Computed values

Crystal	Method	Remark	Index of refraction at 633 nm
a-Si52N28C20 (2.580 g/cm3)	r²SCAN with HSE06's shift	a learned potential made the glass; this method failed a lab check: refractive index	2.748